## Cu<sub>3</sub>SbS<sub>4</sub> [Pmn2<sub>1</sub>, orthorhombic]
RPBE results
adsorption energy of O by RPBE: 2.07 eV
adsorption energy of OH by RPBE: 1.04 eV
adsorption energy of O less that of OH by RPBE: 1.02 eV